First-principles data

rocksalt vanadium monocarbide (Fm-3m, cubic) by r2SCAN meta-GGA => unit cell volume 71.38 Å³, number of atoms in the cell 8
hexagonal TiCrP (P-62m, hexagonal) by PET-OMat-S (machine-learned potential) => cell volume 114.8 Å³, number of atoms in the cell 9, volume per atom 12.76 Å³
tetragonal ScVSi (P4/nmm, tetragonal) by r2SCAN meta-GGA => unit cell volume (6 atoms) 99.42 Å³
scheelite-type barium tungsten oxide (I4_1/a, tetragonal) by r2SCAN meta-GGA => volume of the conventional unit cell 404.2 Å³, number of atoms in the cell 24
V2MoGe2 (P4/mbm) by HSE06 hybrid DFT => conventional cell volume (Z = 2) 141.4 Å³, volume per atom 14.14 Å³
AgH4F5 (I41/a) by r2SCAN meta-GGA => cell volume V 436.8 Å³, number of atoms in the cell 40
tetragonal ordered TaMoGe0.5Si3.5 (P4mm, tetragonal) by PET-MAD-S 1.6 (machine-learned potential) => unit cell volume 167.4 Å³, number of atoms in the cell 12
monoclinic TaPt2S3Se3 (Cm, monoclinic) by r2SCAN+D3(BJ) => volume of the conventional unit cell (18 atoms) 371.0 Å³, volume per atom 20.61 Å³
tetragonal Ca2Sb (I4/mmm, tetragonal) by r2SCAN+rVV10 => volume of the unit cell 374.0 Å³, number of formula units Z 4
trigonal MoSi5Sn6 (P3m1, trigonal) by MACE-MPA-0 (machine-learned potential) => volume of the unit cell (Z = 1) 331.8 Å³
orthorhombic Ti6MoRu5 (Immm, orthorhombic) by r2SCAN meta-GGA => volume of the unit cell (24 atoms) 349.9 Å³, volume per atom 14.58 Å³
tetragonal cesium hexaiodoplatinate (Cs2PtI6) (I4mm, tetragonal) by r2SCAN+rVV10 => unit-cell volume (18 atoms) 728.1 Å³, volume per atom 40.45 Å³
AcPdSi3 (I4mm) by r2SCAN meta-GGA => volume of the conventional unit cell (Z = 2) 193.2 Å³
cubic CuSi2 (Fm-3m, cubic) by SCAN => unit cell volume 176.4 Å³, number of formula units Z 4
cubic SrGe2S5 (Fd-3m, cubic) by r2SCAN+rVV10 => unit cell volume 3155 Å³, number of formula units Z 16, volume per atom 24.65 Å³
cubic TiIrZnAl (F-43m, cubic) by PET-MAD-S 1.6 (machine-learned potential) => conventional cell volume 229.9 Å³, number of formula units Z 4